crystal	symmetry	case	functional	remark	result
In2TeSe4	I4/m	-	r²SCAN with spin–orbit coupling	-	σ/τ (undoped, 900 K) 0.0011 ×10¹⁸ per Ω m s
indium tin telluride (In2SnTe4)	P-42m	-	r²SCAN+rVV10	-	volume 39.4 Å3/atom
AgAlTeSe	I212121	-	hybrid DFT (HSE06)	-	calculated band-gap energy 2.07 eV
intermetallic La8InGa2	Immm	-	DFT (r2SCAN)	-	CIE 1976 lightness 85; redness (a*) 0.00; yellowness (b*) 1; chroma (C*_ab) 1
CaW/amorphous Al2O3	-	-	r²SCAN with HSE06 band edges	a learned potential made the glass; doubtful	Schottky barrier height for holes 5.04 eV
KNb4O4N	P4/mmm	-	DFT (r2SCAN)	-	calculated band-gap energy 0.00 eV
KLiPdCl6	P312	-	r²SCAN+D3(BJ)	without LO-TO splitting	maximum zone-center phonon frequency (no LO-TO splitting) 350 cm^-1
intermetallic Hf3TaZn2	P4/mmm	-	DFT (r2SCAN)	-	ε_1 at 633 nm 4.7; imaginary part of the dielectric function at 633 nm 19
intermetallic FePt2Mn	Pmmm	-	DFT (PBEsol)	not the ground state	D_calc 15.13 g/cc; avg. NN distance r_NN 2.666 Å; unit cell dimension a 2.742 Å; b-axis lattice constant 3.685 Å; c 5.443 Å; mean distance between the manganese site and the 12 closest atoms 2.695 Å
Sr3AlO4F	I4/mcm	-	BSE on r²SCAN	-	F K-edge linear dichroism 3.02 Mb; redshift of the first fluorine K-edge peak from the conduction band onset by the Bethe-Salpeter equation 0.4 eV
intermetallic LaPt2Zn5	Immm	-	DFT (r2SCAN)	-	bare plasma frequency ω_pl 5.11 eV; rms electron group velocity at E_F 6.57 ×10⁵ m/s; ρλ 13.2 ×10⁻¹⁶ Ω m²; lowest Drude plasma frequency 4.16 eV; maximum plasma frequency 5.78 eV; ρλ product along the best axis 10.4 ×10⁻¹⁶ Ω m²
Ba3Hf2O7	I4/mmm	F on O's site, site 4e at 0 0 0.31	hybrid DFT (HSE06)	-	donor level (+/0) above E_v 5.19 eV; donor level (+/0) below E_c 0.00 eV